Computed values

According to r²SCAN, BaAu4Ga4 (space group #137) has a cell volume of 374.9 Å³ and a number of formula units Z of 2.
According to r²SCAN, Ca5In6 (space group #71) has a cell volume (Z = 2) of 630.7 Å³.
According to r²SCAN, SrLaPt2Ga2 (space group #164) has a cell volume of 141.1 Å³ and a number of formula units Z of 1.
According to GGA-PBE, Li7SbS2 (space group Immm) has a cell volume of 335.8 Å³, a number of atoms in the cell of 20 and a volume per atom of 16.79 Å³.
According to GGA-PBEsol, FeSi-type OsSi has a cell volume (Z = 4) of 106.7 Å³.
According to r²SCAN, ordered Ta0.5Nb0.5C (space group #115) has a cell volume (4 atoms) of 56.08 Å³ and a volume per atom of 14.02 Å³.
According to r²SCAN, Na4TeO5 (space group #2) has a cell volume (Z = 2) of 242.6 Å³ and a volume per atom of 12.13 Å³.
According to MACE-MPA-0 (machine-learned potential), LaPdMnGe2 (space group #22) has a cell volume (Z = 4) of 393.4 Å³.
At the rev-vdW-DF2 level, HfMoPtS6 (space group P3m1) shows a cell volume of 174.8 Å³ and a number of formula units Z of 1.
According to r²SCAN, K3RuNb2O6(BO3)2 (space group #46) has a cell volume of 1028 Å³, a number of atoms in the cell of 80 and a volume per atom of 12.85 Å³.
According to r²SCANh, Ag2BeSnTe4 (space group #121) has a cell volume (Z = 2) of 482.9 Å³ and a volume per atom of 30.18 Å³.
According to r²SCAN, BaSrPt2O6 (space group Amm2) has a cell volume of 262.0 Å³ and a number of formula units Z of 2.
According to SevenNet-l3i5 (machine-learned potential), SrCrMn2F8 (space group #65) (remark: not the ground state) has a cell volume of 364.4 Å³ and a number of formula units Z of 2.
According to GGA-PBEsol, Li2GeSeTe (space group #11) has a cell volume of 223.9 Å³, a number of formula units Z of 2 and a volume per atom of 22.39 Å³.
At the r²SCAN+rVV10 level, ZrMoSe2Te2 (space group #187) shows a cell volume (Z = 1) of 150.8 Å³.
At the r²SCAN+rVV10 level, BaMgGe (space group #129) shows a cell volume (6 atoms) of 169.9 Å³ and a volume per atom of 28.31 Å³.